Simulation summary

FePd₂ [No. 62] / GGA-PBEsol / magnetic moment: 3.76 μB/formula unit
La₃InGa₃ [No. 12] / r²SCAN / magnetic moment: 1.23 μB/formula unit
InTiF₄ [No. 63] / r²SCAN+U (remark: the magnetic order is undecided) / magnetic moment: 1.00 μB/formula unit
ZrVS₂Se₂ [No. 187] / HSE (remark: another spin order may be lower) / magnetic moment: 1.07 μB/formula unit
KRhF₆ [No. 166] / r²SCAN / magnetic moment: 0.00 μB/formula unit
ScTi2Ir3 [C2/m] / GGA-PBEsol / magnetic moment: 0.00 μB/formula unit
MnInPuCl₆ [No. 163] / r²SCAN+U / magnetic moment: 0.00 μB/formula unit
Pt₂CuSn [No. 123] / r²SCAN / magnetic moment: 0.00 μB/formula unit
Cr2OTeBr2 [Pmm2] / rev-vdW-DF2 (remark: another spin order may be lower) / magnetic moment: 6.49 μB/formula unit
Ca₃Cu₄WO₈ [No. 166] / HSE / magnetic moment: 0.00 μB/formula unit
Co2MnSn [Fm-3m] / RPBE / magnetic moment: 5.07 μB/formula unit
TlBr [No. 160] / rev-vdW-DF2 / magnetic moment: 0.00 μB/formula unit